Computed values

r²SCAN+rVV10 gives Y2MoO6 [Ccce] a total spin moment of 0.00 μB/formula unit.

r2SCAN predicts that KCr3O8 [C2/m] has a magnetic moment per formula unit of 0.00 μB.

r²SCAN+D4 gives As2Te3 [P2_1/c] a total spin moment of 0.00 μB per formula unit.

r2SCAN predicts that SrNiPt [P6_3/mmc] has a total spin moment of 0.00 μB per formula unit.

PBE+U gives Eu3AlO4F [I4/mcm] (remark: another spin order may be lower) a net magnetic moment of 21.00 μB per formula unit.

MS-B86bl predicts that RhPd3 [Pmmn] has a total spin moment of 0.00 μB per formula unit.

r²SCAN+U gives 4H-BaCrO3 [P6_3/mmc] a total spin moment of 2.0 μB per formula unit.

r²SCAN+U predicts that BeV2O4 [P2_1/c] has a magnetic moment of 4.00 μB per formula unit.

r²SCAN+U+rVV10 gives FeMoO4Cl [P4/nmm] a net magnetic moment of 0.00 μB/formula unit.

r2SCAN predicts that Ge2O3(TeO3) [Cm] has a magnetic moment per formula unit of 0.00 μB.

PBE0 gives ScAl(OH)6 [R-3] a magnetic moment of 0.00 μB/formula unit.

r2SCAN predicts that Li2BaF4 [P4/nbm] has a magnetic moment of 0.00 μB/formula unit.

r2SCAN predicts that NbGaAl2 [I4/mmm] has a net magnetisation per formula unit of 0.00 Bohr magnetons.

r2SCAN predicts that Eu2TiO5 [P21/m] has a magnetic moment of 12.0 μB/formula unit.

r²SCAN+rVV10 gives half-Heusler YPtSb a magnetic moment of 0.00 μB/formula unit.

r2SCAN predicts that MgInN [P-3m1] has a net magnetisation per formula unit of 0.00 Bohr magnetons.

r2SCAN predicts that HfCu4Si2 [P4_2/mnm] has a magnetic moment of 0.00 μB/formula unit.

r2SCAN gives Hf9Re4Al [P6_3/mmc] a total spin moment of 0.00 μB/formula unit.

BEEF-vdW predicts that FeIr7 [Fm-3m] (remark: not the ground state) has a magnetic moment of 4.14 μB/formula unit.

r²SCAN+U predicts that Ni3(BO3)2 [Pnnm] has a net magnetic moment of 0.00 μB/formula unit.

r²SCAN+rVV10 predicts that GdBrCl2 [Cmcm] (remark: the magnetic order is undecided) has a magnetic moment per formula unit of 7.0 μB.

r2SCAN gives GeSbTe2I [R-3m] a magnetic moment per formula unit of 0.00 μB.

r²SCAN+rVV10 predicts that LaZnGa [P6_3/mmc] has a magnetic moment of 0.00 μB per formula unit.

r²SCAN+rVV10 gives Na2CdSnS4 [I-42m] a net magnetic moment of 0.00 μB per formula unit.